tetragonal Si2WZr2 [P4/mbm] / r2SCAN / DOS at the Fermi level (SOC included): 0.24 per eV per atom / spin-orbit-corrected cohesive energy E_coh: 6.39 eV/atom
monoclinic Cu4Dy4K2Se9 [C2/m] / r2SCAN / mean atomic volume: 24 Å³ per atom
triclinic BiMnO5V [P-1] / r2SCAN+U and HSE06 / ε∞: 4.52 / ε0 − ε∞: 11.7 / refraction index: 2.13 / birefringence: 0.166 / reflectance R (hν < Eg): 0.130 / electronic polarizability volume: 14.6 Å³ per formula unit
YCu2Ge2 [I4/mmm] / r2SCAN / Y 4d electron count per atom (filled states): 2.2 / occupied Y 4d band centre relative to EF: -2.89 eV / Cu 3d electron count per atom (filled states): 9.7 / occupied Cu 3d band centre relative to EF: -3.65 eV / Ge 4s electron count per atom (filled states): 1.4 / occupied Ge 4s band centre relative to EF: -9.45 eV
Sm(SO4)(OH) [P21/c] / r2SCAN / modulus of rigidity (G): 38.9 GPa / Young's modulus (Y): 103 GPa / Poisson ratio (ν): 0.32 / ρ: 4.91 g/cc / incompressibility K: 93.0 GPa / universal elastic anisotropy index: 1.9
monoclinic SbSe2TeY4 [P2/m] / r2SCAN+rVV10 / E_form: -1.8 eV/atom
orthorhombic AgMnTe2Tl [F222], P = 1 GPa / r2SCAN / mean atomic volume: 28 Å³ per atom
tetragonal CdNa2S4Sn [I-4], conduction-band electrons / HSE06+SOC / S at carrier concentration 1e+18 cm⁻³ and T = 300 K: -345 μV/K / S at carrier concentration 1e+19 cm⁻³ and T = 300 K: -162 μV/K / S at carrier concentration 1e+20 cm⁻³ and T = 300 K: -46 μV/K
SrRhSb [Pnma] / r2SCAN / wavelength of the reflectance dip: 480 nm / reflectance at the local minimum of the reflection spectrum: 27 %
tetragonal InP [I4/m], P = 1 GPa / PBEsol / lowest optical phonon frequency at Γ (imaginary shown as negative): 41.86 1/cm
Pd6AuSb2 [C2/m] / r2SCAN / DOS at the Fermi level (SOC included): 0.43 per eV per atom
monoclinic C13H20O7 [P2_1] / r2SCAN+rVV10 / mean atomic volume: 8 Å³ per atom
BaSrTa2O6 [P4/mmm] / r2SCAN / mean atomic volume: 13 Å³ per atom
monoclinic Br2Cl4GeRbSc [C2] / vdW-DF-cx / ΔH_mix relative to RbScGeCl6 (P312) and RbScGeBr6 (P312): -3.121 meV/atom
orthorhombic BiOS [Cmce] / r2SCAN+rVV10 / calculated electronic band gap: 0.6 eV
orthorhombic CoLuSn [Pnma] / r2SCAN / absolute local spin moment on Co including SOC: 1.50 Bohr magnetons
Ti3Ni2Pd2Sb4 [Pm] / r2SCAN (remark: metallic, and in good metals electrons carry most of the heat) / Pugh's ratio B/G: 2.66 / speed of sound (longitudinal): 4.68 km/s / vt: 2.34 km/s / average acoustic velocity: 2.63 km/s / θD: 297 K / minimum phonon thermal conductivity: 0.75 W m-1 K-1
monoclinic Na4S8Sn3 [C2/c] / HSE06 / calculated direct gap Eg^dir: 2.80 eV / calculated band-gap energy (incl. SOC): 2.69 eV / calculated lowest direct energy gap with spin–orbit effects: 2.80 eV
HfTa2N2 [R-3m] / r2SCAN / ρ: 14.64 g/cc / energy relative to the most stable decomposition products: 333 meV/atom / cohesive energy: 7.43 eV/atom / total density of states (TDOS) at EF: 0.37 per eV per atom
tetragonal Ga4Ge2Yb [I4cm] / r2SCAN / ε2^inter(0.5 eV): 88 / ε2^inter(0.75 eV): 60 / ε2^inter(1 eV): 41 / ε2^inter(1.25 eV): 33 / ε2^inter(1.5 eV): 35 / ε2^inter(2 eV): 31
orthorhombic Hf2La3N3O4 [Imm2] / r2SCAN / O 2p electron count per atom (filled states): 4.8 / occupied O 2p band center relative to the valence band maximum: -3.30 eV / N 2p electron count per atom (filled states): 4.1 / occupied N 2p band center relative to the valence band maximum: -1.76 eV
Hf3Sn [Pm-3m] / PBEsol / electrical resistivity at 300 K: 37 μΩ cm
tetragonal Ca2SSe [P4/nmm], conduction-band electrons / HSE06+SOC / S at carrier concentration 1e+18 cm⁻³ and T = 300 K: -493 μV/K / S at carrier concentration 1e+19 cm⁻³ and T = 300 K: -297 μV/K / S at carrier concentration 1e+20 cm⁻³ and T = 300 K: -122 μV/K / S at carrier concentration 1e+21 cm⁻³ and T = 300 K: -31 μV/K
tetragonal FePtTa4 [P4/mcc] / r2SCAN+SOC / orbital magnetic moment of tantalum with spins along c: -0.011 Bohr magnetons / Ta orbital magnetic moment (spin quantization axis along a): -0.005 Bohr magnetons / Fe orbital magnetic moment (spin quantization axis along a): 0.050 Bohr magnetons / Pt orbital magnetic moment (spin quantization axis along a): 0.008 Bohr magnetons
orthorhombic CMn2SiZr [Cmcm] / r2SCAN / modulus of rigidity (G): 87.8 GPa / Young's modulus (Y): 223 GPa / Poisson ratio (ν): 0.27 / ρ: 6.25 g/cc / incompressibility K: 160 GPa / universal elastic anisotropy index: 0.47
orthorhombic C4N6Zn [Pnma], N 1s core electrons, reference: TiN, in space group 225 / r2SCAN / BE relative to the VBM: 397.39 eV / BE shift: 0.22 eV / ΔBE (initial-state contribution): -2.24 eV / final-state contribution to the core-level shift: 2.46 eV
ScZr3Rh4 [Pmmm] / r2SCAN / optical dielectric constant (real part, 633 nm): -2.7 / dielectric loss factor ε″ at 633 nm wavelength: 11
4H-CSi, Si antisite on the C site (SiC) / HSE06 (remark: shallow levels aren't counted) / highest stable q: 1 e / lowest stable q: 0 e
sarcopside-type Co3O8P2, at T = 600 K / r2SCAN+U / single-grain lattice thermal conductivity κl (a axis, 100 nm grain): 1.9 W m-1 K-1 / κL along b in a single 100 nm grain: 2.4 W m-1 K-1 / intragrain lattice thermal conductivity along c for a grain size of 100 nm: 1.9 W m-1 K-1
orthorhombic AuLaO3 [Pbcm], at T = 600 K / r2SCAN / upper cut-off frequency enclosing 50% of the integrated spectral thermal conductivity κ(ω): 48 1/cm / upper cut-off frequency enclosing 90% of the integrated spectral thermal conductivity κ(ω): 128 1/cm
Heusler Au2InSc, (1 1 1) face / r2SCAN / E_surf: 1.1 J/m2
cubic LiO3Sc3 [Pm-3m] / r2SCAN / ωp,mid/ωp,max (principal values): 1 / flat-surface solar absorptance: 63 % / luminous transmittance in daylight (200 nm film): 0.00 % / negative of the ratio of the real to the imaginary part of the permittivity at 555 nm: 0.00 / reflectance at 555 nm: 33 % / polarised reflectance contrast ΔR at 555 nm: 0 points